Calculated properties

1. NiAu4Sn10 (R-3m): r2SCAN energy above hull 65 meV/atom, cohesive energy 3.44 eV/atom, states at Fermi level 0.42 per eV per atom, unenhanced Sommerfeld coefficient 14.7 mJ/(mol K²), density 9.30 g/cm³, formation energy with spin-orbit coupling -0.049 eV/atom
2. π-GdBO3 (C2/c, monoclinic): r2SCAN vibrational entropy (50 K) 4.5 J/(mol K), vibrational entropy (100 K) 18.0 J/(mol K), vibrational entropy (200 K) 48.5 J/(mol K), vibrational entropy (298 K) 76.5 J/(mol K), vibrational entropy (600 K) 142.5 J/(mol K), vibrational entropy (1000 K) 200.5 J/(mol K)
3. InGaSb2 (I-42d): r2SCAN+rVV10 isochoric heat capacity (50 K) 41.2 J/(mol K), isochoric heat capacity (100 K) 72.4 J/(mol K), isochoric heat capacity (200 K) 91.2 J/(mol K), isochoric heat capacity (298 K) 95.6 J/(mol K), isochoric heat capacity (600 K) 98.8 J/(mol K), isochoric heat capacity (1000 K) 99.6 J/(mol K)
4. zirconium iron cobalt germanide ZrFeCoGe2 (I-4m2, tetragonal): r2SCAN energy above hull 124 meV/atom, cohesive energy 4.91 eV/atom, states at Fermi level 0.42 per eV per atom, unenhanced Sommerfeld coefficient 4.95 mJ/(mol K²), density 7.72 g/cm³
5. sodium titanium oxide NaTi2O4 (Pnma, orthorhombic): r2SCAN+U energy above hull 7 meV/atom, states at Fermi level 0.15 per eV per atom, unenhanced Sommerfeld coefficient 2.52 mJ/(mol K²), density 4.12 g/cm³
6. intermetallic BaLa3Mg4 (Pmmm, orthorhombic): r2SCAN energy above hull 45 meV/atom, cohesive energy 2.66 eV/atom, states at Fermi level 0.96 per eV per atom, unenhanced Sommerfeld coefficient 18.08 mJ/(mol K²), density 4.02 g/cm³
7. HfVS4 (C2/m), on the lattice of HfSnS4: PBEsol+DMFT electronic heat capacity coefficient γ 61.08 mJ/(mol K²)
8. AgBi2TeS3 (R-3m, rhombohedral): r2SCAN+rVV10 energy above hull 110 meV/atom, cohesive energy 3.09 eV/atom, states at Fermi level 0.36 per eV per atom, unenhanced Sommerfeld coefficient 5.88 mJ/(mol K²), density 6.53 g/cm³, formation energy with spin-orbit coupling -0.148 eV/atom
9. RaPtAsO6 (P312): r2SCAN energy above hull 78 meV/atom, cohesive energy 4.50 eV/atom, states at Fermi level 0.13 per eV per atom, unenhanced Sommerfeld coefficient 2.61 mJ/(mol K²), density 7.26 g/cm³, formation energy with spin-orbit coupling -1.507 eV/atom
10. barium magnesium arsenide BaMg2As2 (I4/mmm, tetragonal): PBEsol lowest optical phonon at the zone centre (negative if imaginary) 57.23 cm⁻¹, mean linear thermal expansion coefficient at 300 K 17.43 10⁻⁶/K, thermal expansion coefficient across the c axis at 300 K 15.82 10⁻⁶/K, thermal expansion coefficient along the c axis at 300 K 20.63 10⁻⁶/K, mean Grüneisen parameter at 300 K 1.488, heat capacity at constant pressure at 300 K 119.70 J/(mol K)
11. intermetallic VNb (Imma, orthorhombic): PBEsol+DMFT electronic heat capacity coefficient γ 10.604 mJ/(mol K²) [measured: Nb0.5V0.5 (alloy, Im-3m): Sommerfeld coefficient = 8.16 mJ/(mol K²)]
12. Mg4Pd3Sn8 (P-4m2): r2SCAN energy above hull 111 meV/atom, cohesive energy 3.26 eV/atom, states at Fermi level 0.43 per eV per atom, unenhanced Sommerfeld coefficient 15.0 mJ/(mol K²), density 6.64 g/cm³, formation energy with spin-orbit coupling -0.242 eV/atom
13. Sc2PTe (R3m, rhombohedral): r2SCAN energy above hull 78 meV/atom, cohesive energy 4.97 eV/atom, states at Fermi level 0.53 per eV per atom, unenhanced Sommerfeld coefficient 5.04 mJ/(mol K²), density 4.70 g/cm³, formation energy with spin-orbit coupling -1.534 eV/atom
14. intermetallic ScZn2Ga3 (Cmmm, orthorhombic): r2SCAN energy above hull 60 meV/atom, cohesive energy 2.87 eV/atom, states at Fermi level 0.30 per eV per atom, unenhanced Sommerfeld coefficient 4.20 mJ/(mol K²), density 6.55 g/cm³
15. Mg2Pd (Fd-3m): r2SCAN isochoric heat capacity (50 K) 19.8 J/(mol K), isochoric heat capacity (100 K) 44.7 J/(mol K), isochoric heat capacity (200 K) 64.2 J/(mol K), isochoric heat capacity (298 K) 69.6 J/(mol K), isochoric heat capacity (600 K) 73.5 J/(mol K), isochoric heat capacity (1000 K) 74.4 J/(mol K)
16. intermetallic La2YNi2 (P4/mbm, tetragonal): r2SCAN energy above hull 96 meV/atom, cohesive energy 4.44 eV/atom, states at Fermi level 0.95 per eV per atom, unenhanced Sommerfeld coefficient 11.20 mJ/(mol K²), density 6.70 g/cm³
17. NaScAs2O7 (C2): r2SCAN isochoric heat capacity (50 K) 36 J/(mol K), isochoric heat capacity (100 K) 89 J/(mol K), isochoric heat capacity (200 K) 162 J/(mol K), isochoric heat capacity (298 K) 200 J/(mol K), isochoric heat capacity (600 K) 249 J/(mol K), isochoric heat capacity (1000 K) 264 J/(mol K)
18. Ti2Pt3Zn2 (R-3m): r2SCAN energy above hull 88 meV/atom, cohesive energy 4.96 eV/atom, states at Fermi level 0.49 per eV per atom, unenhanced Sommerfeld coefficient 8.12 mJ/(mol K²), density 11.96 g/cm³, formation energy with spin-orbit coupling -0.755 eV/atom
19. MnP-type NiGe, under biaxial strain of -1% in the (001) plane: PBEsol+DMFT electronic heat capacity coefficient γ 1.572 mJ/(mol K²)
20. intermetallic Ti2WAl5 (Pmmm, orthorhombic): PBEsol+DMFT electronic heat capacity coefficient γ 12.976 mJ/(mol K²)
21. intermetallic La5Rh2Sn (I4/mcm, tetragonal): r2SCAN energy above hull 22 meV/atom, cohesive energy 4.94 eV/atom, states at Fermi level 0.82 per eV per atom, unenhanced Sommerfeld coefficient 15.44 mJ/(mol K²), density 7.26 g/cm³, formation energy with spin-orbit coupling -0.720 eV/atom
22. CaZnSe2 (Pmn21): r2SCAN+rVV10, harmonic top of the phonon spectrum by r2SCAN 283 cm⁻¹, vibrational entropy at 298 K by r2SCAN 148.4 J/(mol K), most imaginary phonon (negative, or 0 if there is none) by r2SCAN 0 cm⁻¹, root-mean-square displacement of Zn along one axis at 0 K by r2SCAN with dispersion forces 0.05104 Å, mean frequency of Zn's vibrations by r2SCAN 133 cm⁻¹, mean force constant of Zn by r2SCAN 84 N/m
23. Y6BiSe5 (C2/m): r2SCAN+rVV10 energy above hull 17 meV/atom, cohesive energy 5.38 eV/atom, states at Fermi level 0.42 per eV per atom, unenhanced Sommerfeld coefficient 11.9 mJ/(mol K²), density 6.33 g/cm³, formation energy with spin-orbit coupling -1.869 eV/atom
24. Eu(OH)Br (C2/m): r2SCAN isochoric heat capacity (50 K) 32.4 J/(mol K), isochoric heat capacity (100 K) 51.2 J/(mol K), isochoric heat capacity (200 K) 70.4 J/(mol K), isochoric heat capacity (298 K) 79.2 J/(mol K), isochoric heat capacity (600 K) 88.0 J/(mol K), isochoric heat capacity (1000 K) 91.2 J/(mol K)